DFT results

Formula	Space group	System	measured	Method	Result
scandium aluminate	R3̄, no. 148	-	-	DD-RSH-CAM	calculated minimum direct energy gap 8.423 eV
SnSiO₄	P2/c, no. 13	-	-	PBE0	calculated minimum direct energy gap 5.350 eV
BaS	P63/mmc	-	BaS (phase not stated): smallest direct gap 3.94 eV (2 K, at X)	PBEsol	calculated minimum direct energy gap 2.089 eV
Rb₂TeO₂F₄	I4/m, no. 87	-0.8% uniaxial strain along [001]	-	HSE06	calculated minimum direct energy gap 5.334 eV
KCuTe	P6̄m2, no. 187	-	-	CAM-B3LYP	calculated minimum direct energy gap 4.324 eV
TiSiO4	I41/a	+4.5% uniaxial strain along [110]	-	QSGW	calculated minimum direct energy gap 5.029 eV
scheelite-type zirconium germanate	-	-	-	HSE06	calculated minimum direct energy gap 5.974 eV
HfTiS₄	P3̄m1, no. 164	+3.6% biaxial strain in the (0001) plane, other dimensions held	-	r²SCAN0	calculated minimum direct energy gap 2.049 eV
ilmenite-type magnesium titanate	-	-3% uniaxial strain along [0001]	unstrained MgTiO3 (geikielite, R-3): band gap 3.7 eV	MS1	calculated minimum direct energy gap 4.049 eV
RbGaHf₂O₆	P4/mmm, no. 123	+4.5% biaxial strain in the (110) plane, other dimensions held	-	GLLB-SC	calculated minimum direct energy gap 4.287 eV
InAlBP3	Imm2	-	-	HSE06	calculated minimum direct energy gap 1.285 eV
silver aluminum sulfide	R3̄m, no. 166	-3.6% uniaxial strain along [1-100]	unstrained AgAlS2 (chalcopyrite, I-42d): band gap 3.13 eV	r2SCAN	calculated minimum direct energy gap 2.350 eV
InBiS4	P2/c	-	-	r2SCAN	calculated minimum direct energy gap 0.321 eV
CsNa2Sb	R-3m	-	-	HSE06	calculated minimum direct energy gap 0.850 eV; mh* (harmonic average over directions) 0.309 m₀
sodium diselenide	P1̄, no. 2	-	-	r²SCAN0	calculated minimum direct energy gap 2.976 eV
CsBr2	C2/m	-	-	PBE0	calculated minimum direct energy gap 3.949 eV